DFT results

Calculations on In2S in R-3m with r2SCAN meta-GGA yield a cell volume V (hexagonal axes, 18 atoms) of 454.0 Å³.

With r2SCAN meta-GGA, we obtain for ScPdAg2 in I4/mmm, #139 a unit cell volume (Z = 2) of 136.6 Å³ and a volume per atom of 17.07 Å³.

With DFT (PBEsol), we obtain for wurtzite gallium(III) phosphide a unit cell volume (Z = 2) of 80.42 Å³.

Calculations on ThAu2Al2 in P4/nmm with TPSS yield a volume of the conventional unit cell (Z = 2) of 201.3 Å³.

With r2SCAN meta-GGA, we obtain for MoTc6Ge in P-6m2 a unit cell volume (Z = 1) of 114.9 Å³.

Calculations on Cr2Sb2Fe2O9 in P21/c, #14 with PBE+U yield a unit cell volume (30 atoms) of 410.4 Å³.

Calculations on Rh5Ag in Cmmm with SevenNet-0 (machine-learned potential) yield a unit cell volume (12 atoms) of 175.8 Å³ and a volume per atom of 14.65 Å³.

With DFT (PBEsol), we obtain for Ca6SeTe4S in C2/m a cell volume (Z = 2) of 689.9 Å³.

With SCAN, we obtain for AlAsO4 in F-43m a unit cell volume of 477.7 Å³ and a number of atoms in the cell of 24.

With r2SCAN meta-GGA, we obtain for BaAl2NbO6 in I-42m, #121 a conventional cell volume (20 atoms) of 211.4 Å³.

With DFT (PBEsol), we obtain for cupric sulfide (CuS) in Fm-3m, #225 a unit cell volume of 111.1 Å³ and a number of atoms in the cell of 8.

With r2SCAN+rVV10, we obtain for SnPSeS2 in Pc a unit cell volume of 485.8 Å³ and a number of formula units Z of 4.

Calculations on CaNi2Fe(PO4)3 in Imma, #74 with r2SCAN+U yield a unit cell volume (Z = 4) of 872.5 Å³.

Calculations on SrSnSe2 in Cm, #8 with PET-OMAD-S (machine-learned potential) yield a volume of the conventional unit cell of 227.5 Å³ and a number of atoms in the cell of 8.

With r2SCAN-L, we obtain for Hf4InGaC2 in P-6m2 a conventional cell volume of 135.2 Å³ and a number of formula units Z of 1.

Calculations on In4Ga2As3Sb3 in Amm2 with PBE+D4 yield a unit cell volume (24 atoms) of 584.9 Å³.